Computed values

| Compound | Space group | Method | Unit cell volume (40 atoms) [Å³] | Volume per atom [Å³] |
|---|---|---|---|---|
| La2NiMnS6 | Fm-3m | PBEsol | 736.6 | 18.42 |